barium trimolybdate (BaMo3O10) (space group P21/c), point defect Y_Ba / r²SCAN with HSE06 band edges (remark: further charges may be stable) / ZPL energy for hole capture by the 0 charge state: 3.16 eV / lattice relaxation energy for hole capture by the 0 charge state: 0.76 eV / mean phonon energy of the q → q + 1 hole-capture transition with q = 0: 85 meV / lower limit on the Huang–Rhys factor for hole capture by a center of charge 0: 8.9 / classical hole capture barrier (q = 0): 1.88 eV / luminescence band maximum for radiative capture of a hole by the defect with charge 0: 2.40 eV
TiRu3B2 (space group Pmmn) / r²SCAN / formation energy from the elements: -0.49 eV/atom
rubidium niobate (RbNbO3) (space group P4mm), point defect V_O, 2c site (0.5, 0, 0.6) / r²SCAN with HSE06 band edges (remark: further charges may be stable) / (2+/+) charge transition level above the VBM: 2.82 eV
Ba3MgO4 (space group P4/nmm) / r²SCAN+rVV10 / volume per atom: 18.0 Å^3/atom
MoVS3Se (space group Cm) / r²SCAN+D3(BJ)+SOC / formation energy from the elements: -0.98 eV/atom
AlB2-type yttrium diboride (space group P6/mmm) / GGA-PBEsol / N(E) within ~0.4 eV of E_F: 0.352 states/eV per atom / free-carrier plasma energy averaged over all directions: 5.287 eV / in-plane Drude plasma frequency: 5.503 eV / Drude ħω_p (c-axis component): 4.826 eV / directionally averaged resistivity–mean free path product: 11.16 10⁻¹⁶ Ω m² / resistivity–mean free path product in the basal plane: 10.12 10⁻¹⁶ Ω m²
Ba3AlAs3 (space group Cmce) / r²SCAN+rVV10 / net magnetic moment μ: 0.00 μB/atom
Sr3Zr2O7 (space group I4/mmm) / r²SCAN / B_0: 140 GPa
radium oxide (RaO) (space group P63/mmc) / HSE06 / calculated band gap: 3.33 eV
Ni5ZrO4(BO3)2 (space group Pmc21) / r²SCAN+U / Zr-site V_zz: 9.07 ×10²¹ V/m² / EFG asymmetry parameter η at the Zr site: 0.75 / Zr quadrupolar coupling constant C_Q (absolute value): 38.6 MHz / highest NQR transition frequency for Zr: 10.6 MHz
La2Si3O9 (10-11) surface (space group P63/m), outermost layer SiO, subsurface O, from the bulk band edges / HSE06 / CBM depth below vacuum: 1.35 eV
RaPb4Se5 (space group Immm) / r²SCAN+rVV10 / energy above hull (E_hull): 28 meV per atom / cohesive energy: 3.72 eV/atom / calculated density: 7.76 g/cm³ / formation energy per atom including spin-orbit coupling: -0.871 eV/atom